Calculated properties

When IrCuAl2 (#67) is calculated with r2SCAN+D3(BJ), the volume of the unit cell is 209.3 Å³ and the number of formula units Z is 4.
When Bi4Sb2Te9 (#12) is calculated with rVV10, the cell volume is 1070 Å³ and the number of atoms in the cell is 30.